MnRhGe4 in I4/mcm, no. 140 by r2SCAN → ρ_calc 7.62 g/cm³, energy above the convex hull of competing phases 148 meV atom⁻¹, E_coh 4.15 eV/atom, DOS at the Fermi level 0.46 per eV per atom
Li2GaB2 in R-3m, no. 166 by r2SCAN+rVV10 → ρ_calc 2.87 g/cm³, E_coh 3.93 eV/atom, DOS at the Fermi level 0.221 per eV per atom
Fe-Co-Y-B glass (27 at.% Co, 18 at.% Y and 6 at.% B, balance Fe) by r2SCAN (remark: a learned potential made the glass) → volumetric mass density 6.794 g/cm³, average CN 11.8, avg. bond length 2.701 Å, formation energy 0.0588 eV/atom
MnV3Cl8 in P-3m1 by r2SCAN+U+rVV10 → ρ_calc 3.11 g/cm³, energy above the convex hull of competing phases 2 meV atom⁻¹
amorphous Te-As-Sb-Se-Ge (24 at.% As, 15 at.% Sb, 12.4 at.% Se and 11.5 at.% Ge, balance Te) by a learned potential → volumetric mass density 5.250 g/cm³, atomic number density 31.07 atoms/nm³, mean coordination number (MCN) 2.785
Fe6CoSi7 in P4/mmm, no. 123 by PBEsol → ρ_calc 6.853 g/cm³, average nearest-neighbor distance 2.366 Å, unit cell dimension a 2.731 Å, cell length c 19.18 Å, mean Fe-site bond distance (CN = 8) 2.367 Å
amorphous Al43Ge29P19Si9 oxide by r2SCAN+rVV10 (remark: a learned potential made the glass) → volumetric mass density 3.069 g/cm³, elastic modulus (E) 74.489 GPa, mean cation coordination number 4.181, avg. bond length 1.716 Å, formation energy -2.550 eV/atom
SrY5ZnS5 in P4/nmm, no. 129 by r2SCAN → ρ_calc 4.62 g/cm³, energy above the convex hull of competing phases 42 meV atom⁻¹, E_coh 5.18 eV/atom, DOS at the Fermi level 0.32 per eV per atom
Co6NiPt in P4/mmm, no. 123, (1,1) superlattice by PBEsol → ρ_calc 11.33 g/cm³, average nearest-neighbor distance 2.452 Å, unit cell dimension a 2.542 Å, cell length c 13.77 Å, Ni–neighbour distance averaged over the 12 closest atoms 2.488 Å, Pt–neighbour distance averaged over the 12 closest atoms 2.600 Å
C40 tantalum digermanide by r2SCAN → ρ_calc 11.26 g/cm³, energy above the convex hull of competing phases 26 meV atom⁻¹, E_coh 5.44 eV/atom, DOS at the Fermi level 0.39 per eV per atom; vs expt.: density 11.28 g/cm³ (CrSi2 type, pycnometric)
zinc-blende cadmium(II) selenide in F-43m, no. 216 by r2SCAN → ρ_calc 5.51 g/cm³, energy above the convex hull of competing phases -415 meV atom⁻¹, E_coh 2.56 eV/atom; vs expt.: density 5.674 g/cm³ (sphalerite); CdSe (P63mc): cohesive energy 2.46 eV per atom (Born-Haber cycle)
amorphous zinc tungsten indium oxide (Zn0.68W0.2In0.12O1.46) by r2SCAN+rVV10 (remark: a learned potential made the glass) → density d 6.13 g/cm³
Sr2LaPtO6 in P21/c, no. 14 by r2SCAN → ρ_calc 6.79 g/cm³
BaAg2In2 in Pnma by r2SCAN → ρ_calc 7.21 g/cm³, energy above the convex hull of competing phases 30 meV atom⁻¹, E_coh 2.88 eV/atom, DOS at the Fermi level 0.61 per eV per atom
Y3Pd2Si3 in Cmcm by r2SCAN → ρ_calc 5.96 g/cm³, energy above the convex hull of competing phases 3 meV atom⁻¹, E_coh 5.34 eV/atom, DOS at the Fermi level 0.30 per eV per atom
As2TeSe2 in R-3m by r2SCAN+D4 → ρ_calc 5.84 g/cm³, energy above the convex hull of competing phases 78 meV atom⁻¹
UCoSb2 in P4/nmm by PBEsol (remark: not the ground state) → ρ_calc 11.08 g/cm³, average nearest-neighbor distance 2.778 Å, unit cell dimension a 4.278 Å, cell length c 8.853 Å, mean Co-site bond distance (CN = 12) 2.843 Å
Co-Zr-B glass (16 at.% Zr and 9 at.% B, balance Co) by r2SCAN (remark: a learned potential made the glass) → volumetric mass density 8.190 g/cm³, formation energy -0.037 eV/atom
NdPaC2 in P2/m, no. 10 by HSE06 → ρ_calc 9.27 g/cm³, energy above the convex hull of competing phases 1 meV atom⁻¹
amorphous In47Ga37Zn16 oxide by r2SCAN+rVV10 (remark: a learned potential made the glass) → volumetric mass density 6.103 g/cm³, elastic modulus (E) 100.920 GPa, mean cation coordination number 4.992, avg. bond length 2.047 Å, formation energy -1.823 eV/atom
Zr-Nb glass (21 at.% Nb, balance Zr) by r2SCAN (remark: a learned potential made the glass; some cells are partly ordered) → density d 6.83 g/cm³
CsLiTeO4 in F-43m, no. 216 by r2SCAN → ρ_calc 3.571 g/cm³, average nearest-neighbor distance 2.065 Å, unit cell dimension a 8.511 Å, mean Te-site bond distance (CN = 4) 1.808 Å
AISe in R-3m, no. 166 by r2SCAN → ρ_calc 7.00 g/cm³; vs expt.: AgInSe2 (chalcopyrite, I-42d): density 5.81 g/cm³ (X-ray)
amorphous niobium tantalum hafnium oxide (Nb0.45Ta0.33Hf0.22O2.39) by r2SCAN+rVV10 (remark: a learned potential made the glass) → density d 6.08 g/cm³
Fe-B-Si glass (14 at.% B and 7 at.% Si, balance Fe) by r2SCAN (remark: a learned potential made the glass) → density d 7.20 g/cm³
GeTa2V7S18 in P-3m1, no. 164 by r2SCAN → ρ_calc 3.94 g/cm³, energy above the convex hull of competing phases 61 meV atom⁻¹, E_coh 4.81 eV/atom, DOS at the Fermi level 0.35 per eV per atom
amorphous hafnium aluminum zirconium oxide (Hf0.34Al0.33Zr0.33O1.835) by r2SCAN+rVV10 (remark: a learned potential made the glass) → volumetric mass density 6.356 g/cm³, elastic modulus (E) 153.861 GPa, mean cation coordination number 5.889, avg. bond length 2.038 Å, formation energy -3.545 eV/atom
Ba2Pb4(OH)2S5 in R-3m by vdW-DF3-opt2 → ρ_calc 6.17 g/cm³, energy above the convex hull of competing phases 27 meV atom⁻¹
Li6MgO4 in Cmcm, no. 63 by r2SCAN → ρ_calc 2.17 g/cm³, energy above the convex hull of competing phases 74 meV atom⁻¹, E_coh 4.14 eV/atom
FePtSi2 in Pmc21, no. 26 by r2SCAN → ρ_calc 9.57 g/cm³, E_coh 5.37 eV/atom, DOS at the Fermi level 0.445 per eV per atom
cadmium monosulfide in P63mc, no. 186 by r2SCAN → ρ_calc 4.73 g/cm³, energy above the convex hull of competing phases -416 meV atom⁻¹, E_coh 2.81 eV/atom; vs expt.: CdS (hexagonal, P63mc): density 4.82 g/cm³ (298 K); CdS (phase not stated): cohesive energy 128 kcal/mol
BiFeSbO6 in P312, no. 149 by r2SCAN+U → ρ_calc 7.10 g/cm³